GeInSe3 (R-3) (temperature: 300) was studied in r²SCAN+rVV10, where its κL along the highest-κ direction at 300 K (r2SCAN, BTE) equals 4.70 W/(m K), its direction-averaged phonon thermal conductivity of the isotopically pure crystal at 300 K from the Boltzmann transport equation with r2SCAN equals 3.57 W/(m K), its Γ_4ph/Γ_total of heat-carrying phonons at 300 K (r2SCAN, BTE) equals 5.7 %, its mean free path above which phonons carry half of the heat at 300 K (Boltzmann transport, r²SCAN) equals 49.3 nm, its lattice thermal conductivity κa at 300 K from r2SCAN BTE calculations equals 4.70 W/(m K) and its κL along b at 300 K (r2SCAN, phonon BTE) equals 4.70 W/(m K).